## GeSe4Si [Aea2]
r2SCAN+rVV10 results
net magnetic moment: 0.00 μB/formula unit

## AlAs4In4Sb [I-4]
HSE06 results
net moment per formula unit: 0.00 μB

## Nd4Se5Te [P2_1/m]
r2SCAN+rVV10 results
remark: 4f moments left out
total spin moment: 0.00 μB per formula unit

## HfPt6Rh2 [P-31m]
r2SCAN results
total spin moment: 0.00 μB per formula unit

## Ba2K3O6Os [C2/m]
r2SCAN results
total magnetic moment: 0.00 μB per formula unit

## H6OsSr2 [Fm-3m]
r2SCAN results
total spin moment per formula unit: 0.00 μB

## Be2F5Rb [P321]
r2SCAN+rVV10 results
total magnetic moment per formula unit: 0.00 μB

## O5SiTm2 [P-1]
r2SCAN results
remark: 4f moments left out
total spin moment per formula unit: 0.00 μB

## Li5SbTe [P4/mmm]
r2SCAN+rVV10 results
net magnetic moment: 0.00 μB/formula unit

## Ca2FeO6Pd [P2_1/c]
r2SCAN+U results
magnetic moment per formula unit: 0.00 μB

## CoRuSi2 [P2_1]
PBE results
remark: other calculations of this phase find no net moment
magnetic moment: 0.86 μB/formula unit

## SrCaPb2S4 [P21/m]
r2SCAN results
total magnetic moment: 0.00 μB/formula unit

## B2O4Zn [Pc]
PBE results
magnetic moment per formula unit: 0.00 μB

## FeO4V-II
r2SCAN+U results
total spin moment: 0.00 μB/formula unit

## Re3C [R-3m]
r2SCAN results
total magnetic moment per formula unit: 0.00 μB

## B6Fe2MnY4 [R-3m]
PBE results
total magnetic moment: 0.00 μB/formula unit

## CoCu2Ni2 [I4/mmm]
optB88-vdW results
remark: other calculations of this phase find no net moment
magnetic moment: 2.54 μB/formula unit

## Na2Ba3Ca5B6N12 [R-3m]
HSE06 results
total magnetic moment per formula unit: 0.00 μ_B

## FeRe2Sn3 [Cmmm]
optB86b-vdW+SOC results
remark: another spin order may be lower
magnetic moment per formula unit: 2.30 μB

## Ir2O7V [Pna2_1]
r2SCAN+rVV10 results
magnetic moment: 0.00 μB per formula unit

## Al7CoMoRu2 [Cm]
PBEsol results
remark: another spin order may be lower
net moment per formula unit: 1.42 μB

## Co3Fe4Ni2Pt [Amm2]
HISS results
remark: another spin order may be lower
net magnetic moment: 19.54 μB/formula unit

## Ag2Te3 [R-3m]
r2SCAN+rVV10 results
M_tot: 0.00 μB per formula unit

## MoO13V4 [Pmm2]
r2SCAN results
total spin moment: 0.00 μB per formula unit